{"compound": "SnAs4S7", "space_group": "P21/m", "method": "r2SCAN+rVV10", "electron effective mass along the b axis [m₀]": 0.14, "effective mass of electrons at an angle of 2° to the normal of the (100) plane [m₀]": 0.50, "effective electron mass at 2° to the c direction [m₀]": 2.1}
{"compound": "CeH2O6P2", "space_group": "P-3m1, trigonal", "method": "r2SCAN+rVV10", "shear elastic modulus [GPa]": 17.2, "Young's modulus [GPa]": 44.5, "lateral contraction ratio ν": 0.29, "ρ [g/cc]": 3.36, "bulk modulus (K) [GPa]": 21.6, "universal anisotropy index (5G_V/G_R + K_V/K_R − 6)": 5.9}
{"compound": "PbS2", "space_group": "I4/mcm, tetragonal", "method": "HSE06+SOC", "intrinsic thermopower at room temperature [uV/K]": -30, "intrinsic thermopower at 600 K [uV/K]": -36, "intrinsic thermopower at 900 K [uV/K]": -36}
{"compound": "Al2CaGa6", "space_group": "Immm, orthorhombic", "method": "DFT (r2SCAN)", "imaginary dielectric function ε_2 (interband only) at 3 eV": 18, "imaginary dielectric function ε_2 (interband only) at 5 eV": 4.1}
{"compound": "NiPtCrO6", "space_group": "P-31c", "method": "r2SCAN+U", "ρλ along the worst axis [×10⁻¹⁶ Ω m²]": 84.7, "spin polarisation of the current [%]": -100}
{"compound": "AgF10Sr4", "space_group": "R-3m, rhombohedral", "system": "(01-18) slab, top layer F, then Sr, from the bulk band edges", "method": "hybrid DFT (HSE06)", "surface ionisation energy [eV]": 7.14}
{"compound": "Cs3Al2Sb3", "space_group": "P21/m", "method": "r2SCAN+rVV10", "energy above the convex hull [meV atom⁻¹]": 0.0, "cohesive energy E_c [eV per atom]": 2.85, "ρ [g/cc]": 4.55, "E_form (SOC) [eV per atom]": -0.575}
{"compound": "Sb(0001) on SiC(11−20) (4H structure)", "method": "r2SCAN+rVV10", "remark": "this method failed its lab check", "W_sep [J/m²]": 0.84, "contact angle (CA) [deg]": 0}
{"compound": "As6BaSr8", "space_group": "R-3, rhombohedral", "method": "DFT (r2SCAN)", "bandgap (r2SCAN, SOC not included) [eV]": 1.08}
{"compound": "Ag2HgGeTe3S", "space_group": "Cm", "method": "r2SCAN+rVV10", "energy above the convex hull [meV atom⁻¹]": 37, "cohesive energy E_c [eV per atom]": 2.84, "ρ [g/cc]": 6.48, "E_form (SOC) [eV per atom]": -0.124}
{"compound": "BMn5Pd15", "space_group": "P4/mmm, tetragonal", "method": "DFT (r2SCAN)", "heat of formation [eV per atom]": -0.36}
{"compound": "CdHfO3", "space_group": "R-3, rhombohedral", "system": "temperature: 300", "method": "DFT (r2SCAN)", "κ_L,c(300 K) from DFT (r2SCAN) + phonon BTE [W/m·K]": 5.81}
{"compound": "CoSi/6H-SiC(000-1)", "method": "DFT (r2SCAN)", "interfacial energy [J/m²]": 2.05}
{"compound": "BaMg3Y2", "space_group": "P4/mmm, tetragonal", "method": "DFT (r2SCAN)", "CIE 1976 lightness": 77, "CIELAB a*": 0.00, "b* value": -2, "C* value in CIELAB color space": 2}
{"compound": "TeZn", "space_group": "P6422, hexagonal", "method": "r2SCAN+rVV10 and r2SCAN", "remark": "signs depend on the cell's orientation", "piezoelectric strain coefficient d14 [pC/N]": 15.1}
{"compound": "C13H10BrN3", "space_group": "P21", "method": "r2SCAN+rVV10", "energy separation between the two highest valence bands [eV]": 0.00}
{"compound": "Ag2LaZn5", "space_group": "Immm, orthorhombic", "method": "DFT (r2SCAN)", "La 5d partial density of states at the Fermi level per eV per La atom": 1.15, "La 4f partial density of states at the Fermi level per eV per La atom": 0.13, "Ag 4d partial density of states at the Fermi level per eV per Ag atom": 0.047, "Zn 3d partial density of states at the Fermi level per eV per Zn atom": 0.007}
{"compound": "Pb6MoO6(BO3)2", "space_group": "Cmcm", "method": "hybrid DFT (HSE06)", "theoretical energy band gap [eV]": 3.00}
{"compound": "VW2", "space_group": "Fmmm", "method": "DFT (r2SCAN)", "heat of formation [eV per atom]": -0.07}
{"compound": "defect zincblende P4Si3", "method": "DFT (PBEsol)", "volume per atom [Å3/atom]": 18.2}
{"compound": "GeO6Si2", "space_group": "C2/c, monoclinic", "system": "at T = 600 K", "method": "DFT (r2SCAN)", "cubic-to-harmonic force ratio in percent at classical thermal displacements": 19}
{"compound": "FeGa7Pd2", "space_group": "I4/mmm, tetragonal", "method": "DFT (r2SCAN)", "bulk elastic modulus [GPa]": 98}
{"compound": "SrSc2F8", "space_group": "C2/m", "system": "S on F's site, site 4g at 0 0.26 0, in the growth that favours it most", "method": "r2SCAN with HSE06 band edges", "remark": "further charges may be stable", "charge-state +3 formation energy (E_F at the VB maximum) [eV]": -6.29, "charge-state +2 formation energy (E_F at the VB maximum) [eV]": -3.00, "charge-state 0 formation energy (E_F at the VB maximum) [eV]": 3.42, "charge-state -1 formation energy (E_F at the VB maximum) [eV]": 7.83}
{"compound": "Sc4In2YN7", "space_group": "R3m", "method": "DFT (r2SCAN)", "frequency of the lowest Γ-point optical mode (negative values denote imaginary frequencies) [1/cm]": 68.51, "direction-averaged lattice contribution to the thermal conductivity at room temperature [W/m·K]": 10.50, "lattice thermal conductivity perpendicular to the c axis at room temperature [W/m·K]": 11.84, "c-axis phonon thermal conductivity κ_ph at room temperature [W/m·K]": 7.817, "average lattice thermal conductivity of the isotopically pure crystal at room temperature [W/m·K]": 10.51}